{"compound": "ZrPt3S3Se5", "space_group": "No. 6", "method": "rVV10", "cell volume (12 atoms) [Å³]": 267.2, "volume per atom [Å³]": 22.27}